Simulation summary

compound  space group  functional  me* in the ab plane [m_e]  electron effective mass along c [m_e]
hexagonal SrGa₂As₂  P6₃/mmc  r²SCAN  0.085  0.036